Simulation summary

Calculations on Na6MnS4 (P6_3mc) with DFT (r2SCAN) yield a basal-plane hole effective mass of 8.0 mₑ and a hole effective mass along c of 9.1 mₑ.
Calculations on RbK2OBr (P4/mmm) with r2SCAN+rVV10 yield a basal-plane hole effective mass of 8.1 mₑ and a hole effective mass along c of 0.48 mₑ.